First-principles data

KNaTeBr$_{6}$ (#149) by PBEsol → volume of the conventional unit cell (Z = 1) 324.5 Å³
Gd$_{2}$W$_{4}$O$_{15}$ (#14) by r2SCAN → volume of the conventional unit cell 686.3 Å³, number of formula units Z 2, volume per atom 16.34 Å³
Ba$_{2}$AcSbO$_{6}$ (#148) by HSE06 → volume of the conventional unit cell (hexagonal axes) 499.5 Å³, number of formula units Z 3
HfMn$_{2}$ (#166) by r2SCAN → volume of the conventional unit cell (hexagonal axes) 279.9 Å³, number of formula units Z 6, volume per atom 15.55 Å³
Al$_{4}$PAsSb$_{2}$ (#121) by PBEsol → volume of the conventional unit cell 402.7 Å³, number of formula units Z 2
AgAuAl2O4 (C2/m) by PBEsol → volume of the conventional unit cell 352.3 Å³, number of formula units Z 4, volume per atom 11.01 Å³
KCuMoS4 (P4/nbm) by r2SCAN → volume of the conventional unit cell (Z = 2) 366.0 Å³
Sr2ZnO3 (Immm) by MACE-MPA-0 (machine-learned potential) → volume of the conventional unit cell (Z = 2) 180.4 Å³